| formula | space group | theory | remark | largest lasting moment of a d shell in the paramagnet [μB] | largest instantaneous moment of a d shell [μB] |
|---|---|---|---|---|---|
| Ca1 Cr1 O2 | No. 123 | PBEsol+DMFT | not the ground state | 3.767 | 3.848 |